First-principles data

LaRbFr2F6 [Fm-3m]
functional: r2SCAN meta-GGA
nearest-neighbour bond length d(La–F): 2.31 Å
nearest-neighbour bond length d(Rb–F): 2.68 Å
nearest-neighbour bond length d(Fr–F): 3.53 Å

LaPd2Al8 [C2/m]
functional: r2SCAN meta-GGA
nearest-neighbour bond length d(Pd–Al): 2.51 Å
nearest-neighbour bond length d(La–Al): 3.21 Å